Calculated properties

crystal	space group	system	theory	remark	result
CuPt2S4	No. 10	(1 0 -1) slab, S-terminated, with Pt2S2 beneath, from the bulk band edges	DFT-r2SCAN	-	surface ionization energy 6.0 eV
Ta3Si	No. 139	-	r2SCAN+rVV10	doubtful	mean Fermi velocity 3.337 10⁵ m/s
Tl3BSe3	No. 11	substitutional bromine on the selenium site, site 4f at 0.25 0.58 0.17, in the growth that favours it most	r2SCAN+rVV10 with HSE06 band edges	-	formation energy with Fermi level at valence band top (charge +1) 0.49 eV; formation energy with Fermi level at valence band top (charge 0) 1.72 eV
HZn2PS5	No. 2	-	HSE06@PBE	-	calculated smallest direct gap 3.375 eV
Zn2In2S5	No. 186	-	r2SCAN + SOC	The undoped crystal's own electrons and holes change the coefficient by 10 μV/K or more up to 10¹⁹ per cm³ at 600 K and up to 10¹⁹ at 900 K, and the second set's often at heavier doping and lower temperature too. Those values, of which some even have their sign reversed, hang on the gap, and on giving electrons and holes the same relaxation time. r2SCAN usually makes a gap too narrow. HSE06 gives these bands a gap of 0.85 eV	undoped Seebeck coefficient (300 K) -410 μV/K; undoped Seebeck coefficient (600 K) -193 μV/K
BiInTeS2	No. 11	substitutional nickel on the indium site, in the growth that favours it most	r2SCAN+rVV10 with HSE06 band edges	further charges may be stable	formation energy with Fermi level at valence band top (charge +3) -0.64 eV; formation energy with Fermi level at valence band top (charge +2) -0.33 eV; formation energy with Fermi level at valence band top (charge +1) -0.14 eV; formation energy with Fermi level at valence band top (charge 0) 0.94 eV; formation energy with Fermi level at valence band top (charge -1) 1.56 eV; formation energy with Fermi level at valence band top (charge -2) 3.14 eV
Zn(BF4)2	No. 15	-	r2SCAN+rVV10	-	vibrational free energy (50 K) 83 meV/atom; vibrational free energy (100 K) 80 meV/atom; vibrational free energy (200 K) 68 meV/atom; vibrational free energy (298 K) 50 meV/atom; vibrational free energy (600 K) -39 meV/atom; vibrational free energy (1000 K) -209 meV/atom
Cu2GaAlSe4	No. 121	aluminum-on-gallium antisite defect, in the growth that favours it most	r2SCAN with HSE06 band edges	-	formation energy with Fermi level in mid gap -0.01 eV
In3Al2BP6	No. 156	-	DFT-HSE06	-	electron effective mass 0.18 electron masses
CaNpTiO6	No. 163	-	r2SCAN+U	-	site moments (Np) 1.05 μB; site moments (O) -0.05 μB
Sr2NiO3	Immm	-	DFT-r2SCAN	-	lowest optical phonon at the zone centre (negative if imaginary) 126.2 cm⁻¹
YCoCuGe2	No. 119	-	DFT-r2SCAN	-	quadrupole coupling size (Ge) 28.3 MHz; highest NQR line (Ge) 4.68 MHz